Compound	Symmetry	Method	Result
HfMoB4	Immm	DFT (r2SCAN)	conventional cell volume (12 atoms) 111.1 Å³
RuSiV	F-43m	DFT (r2SCAN)	cell volume (12 atoms) 183.6 Å³; volume per atom 15.30 Å³
Al3PdY4	Pmm2	PET-OMat-S (machine-learned potential)	unit-cell volume 193.8 Å³; number of formula units Z 1
AlN4Sc3	P-6m2	MACE-MPA-0 (machine-learned potential)	unit cell volume 101.0 Å³; number of atoms in the cell 8
rhombohedral F3Ti	R-3c	HSEsol	volume of the conventional unit cell (hexagonal axes) 356.9 Å³; number of formula units Z 6; volume per atom 14.87 Å³
hcp Ag	P63/mmc	DFT (r2SCAN)	unit cell volume 34.74 Å³; number of atoms in the cell 2
YAH (AlO3Y)	-	PET-OMat-S (machine-learned potential)	volume of the unit cell 120.0 Å³; number of formula units Z 2
CaO2SeTi	P3m1	MACE-MPA-0 (machine-learned potential)	cell volume 76.10 Å³; number of formula units Z 1
Ba12Pd7Sr	R-3	DFT (r2SCAN)	volume of the unit cell (hexagonal axes, Z = 3) 2627 Å³
Se3Sn2Te	Pm	HSE06+D3	volume of the conventional unit cell (6 atoms) 168.8 Å³
Cu3MoZn2	P4/mmm	PET-OMat-S (machine-learned potential)	conventional cell volume 79.01 Å³; number of formula units Z 1
Pd2Sc3Zr	P4/mmm	DFT (r2SCAN)	unit cell volume 118.6 Å³; number of atoms in the cell 6; volume per atom 19.77 Å³
Bi3O2Se3	I4/mmm	r2SCAN+D4	unit cell volume 724.5 Å³; number of formula units Z 4
CaF6NaRb2	Fm-3m	mBEEF	unit cell volume (Z = 4) 718.5 Å³
GaInZr4	P-6m2	DFT (PBE)	unit-cell volume 127.5 Å³; number of formula units Z 1
Br2N2Sr2Ti	I4/mmm	SevenNet-l3i5+D3(BJ) (machine-learned potential)	volume of the conventional unit cell (Z = 2) 274.6 Å³
hexagonal CrH	P63/mmc	AM05	conventional cell volume 25.96 Å³; number of atoms in the cell 4
In5As4P	I-4	DFT (r2SCAN)	unit cell volume 557.8 Å³; number of formula units Z 2
Re3V	Pm-3n	DFT (r2SCAN)	conventional cell volume (8 atoms) 116.0 Å³
LaAs2	P21/m	DFT (PBEsol)	cell volume V 140.7 Å³; number of formula units Z 2
Cs2F2O11Sr3Ti4	Fmm2	DFT (r2SCAN)	unit cell volume (88 atoms) 1224 Å³
GeLa4SbTe2	P2/m	DFT (PBEsol)	unit cell volume (Z = 1) 258.2 Å³
BiO5ScSn	P212121	r2SCAN+rVV10	unit cell volume (Z = 4) 409.3 Å³; volume per atom 12.79 Å³
Rh2RuTi3	P4/mmm	DFT-LDA	volume of the unit cell (6 atoms) 84.09 Å³
NiPd3Se6Tl2	P-3m1	DFT (r2SCAN)	unit-cell volume 273.7 Å³; number of formula units Z 1
C2Hf2NTa	P-3m1	PW91	cell volume V 71.13 Å³; number of formula units Z 1; volume per atom 11.85 Å³
BaSr3SnGe3	Pmm2	r2SCAN+SOC	cell volume (8 atoms) 252.7 Å³
Al3Ga2InP2Sb4	P1	PET-OMAD-S+D3(BJ) (machine-learned potential)	unit cell volume (Z = 1) 306.0 Å³; volume per atom 25.50 Å³
Ba2Bi2CaCuF14	C2/c	r2SCAN+U	unit cell volume (80 atoms) 1250 Å³; volume per atom 15.63 Å³
BaSn19Sr3Zn4	R3c	r2SCAN+rVV10	unit cell volume (hexagonal axes, 162 atoms) 5118 Å³; volume per atom 31.59 Å³
HgMg3S2Se2	P3m1	MACE-MPA-0 (machine-learned potential)	cell volume V 209.5 Å³; number of formula units Z 1; volume per atom 26.19 Å³
MgSb2Sr2	Cmc21	SOGGA	cell volume V 655.0 Å³; number of atoms in the cell 20